| Compound | Space group | Method | Remark | Result |
|---|---|---|---|---|
| tetragonal Co2NiAg | P4mm, #99 | GGA-PBEsol | - | second-order elastic constant C12 99.04 GPa; second-order elastic constant C13 154.3 GPa; second-order elastic constant C33 233.4 GPa; second-order elastic constant C44 102.3 GPa; largest atomic spin magnetic moment 1.640 μB; Hill-averaged Poisson ratio 0.319 |
| hexagonal MnTe2 | P6_3/mmc, #194 | LDA | not the ground state | second-order elastic constant C12 20.43 GPa; second-order elastic constant C13 23.26 GPa; second-order elastic constant C33 46.51 GPa; second-order elastic constant C44 15.55 GPa; Hill-averaged Poisson ratio 0.268 |